First-principles data

Task: estimate the r²SCAN result for Ta substituting for W in WFe2Ni [I-4m2] (1 in 8).
Answer: DOS within ~0.4 eV of E$_F$ 0.683 states/eV per atom, spin polarization near E$_F$ -40.09 %, total magnetic moment per cell 26.64 Bohr magnetons and highest spin moment of any atom 2.337 Bohr magnetons

Task: estimate the r²SCAN result for ZnPd$_8$Ni$_2$ [No. 12].
Answer: atomic volume 14.2 Å3/atom

Q: What does r²SCAN give for Pd$_2$IrMg$_6$ [No. 164]?
A: The ΔE$_f$ is -0.41 eV per atom.

Task: estimate the r²SCAN result for Cu2Si2As3P [C2] (remark: without LO-TO splitting).
Answer: highest Γ-point phonon frequency 439 cm-1

Task: estimate the HSE result for GaZnLa [No. 74].
Answer: calculated bandgap energy 0.00 eV

Task: estimate the r²SCAN result for InCuPd$_2$ [No. 139].
Answer: density 10.67 g/cm^3, E$_{compound}$ − E$_{competing}$ phases -18 meV atom⁻¹, E$_{coh}$ per atom 4.07 eV per atom and DOS at the Fermi level 0.24 per eV per atom

Task: estimate the r²SCAN result for Cu$_3$SeS$_2$ [No. 164].
Answer: rms electron velocity at the Fermi level 4.96 10⁵ m/s, intraband plasma frequency for a-axis polarisation 3.91 eV, ω$_p$ (E ∥ b) 3.91 eV and plasma frequency along the c axis 1.23 eV

Task: estimate the r2SCAN+rVV10 shifted to the HSE06 gap result for C$_6$H$_8$Cl$_2$O$_4$Pb$_2$ [No. 14].
Answer: refractive index n at 589 nm for polarisation normal to (100) 1.91, refractive index along the b axis at 589 nm 1.93 and refractive index along the c axis at 589 nm 2.08

Q: What does r²SCAN give for Zn$_3$AgSr$_2$ [No. 69]?
A: The average Bader charge of Sr is 1.36 e, the average Bader charge of Ag is -0.94 e and the average Bader charge of Zn is -0.60 e.

Q: What does r2SCAN+U give for CrScTeO$_6$ [No. 163]?
A: The electron DOS effective mass is 2.3 m_0, the effective conduction band density of states (300 K) is 8.8e+19 cm⁻³, the spacing of the two lowest conduction bands in the spin channel of the CBM is 0.00 eV, the hole effective mass is 4.2 m_0, the hole DOS mass m$_{dh}$ is 5.2 m_0 and the VB effective density of states at 300 K is 2.9e+20 cm⁻³.

Q: What does r²SCAN give for LaC$_6$N$_9$ [No. 63]?
A: The calculated change in the smallest direct energy gap per unit volumetric strain is -0.68 eV and the bulk modulus (K) is 20.8 GPa.

Task: estimate the r2SCAN with HSE06 band edges result for N on O's site in Na8Ga2O7 [P21/c] (site 4e at 0.4 0.7 0.72, in the growth that favours it most).
Answer: midgap formation energy 1.69 eV